Calculated properties

Ru2SiO4 (No. 227) was studied in HSE06, on the structure from r2SCANh, of the electrons alone, at long wavelengths, where its n (HSE06) equals 2.287 and its HSE06-calculated refractive-index anisotropy Δn equals 0.000.